Calculated properties

Task: estimate the derived from the RPA on the spins' coupling (on r²SCAN+U's orbitals) result for Ni16O15(OH)2 (P-3m1).
Answer: RPA stabilization energy of the lowest antiferro- or ferrimagnetic order over FM 106 meV per magnetic atom

Q: What does derived from the RPA on the spins' coupling (on r²SCAN+U's orbitals) give for V2O3 (Ibca)?
A: The RPA stabilization energy of the lowest antiferro- or ferrimagnetic order over FM is 11 meV per magnetic atom.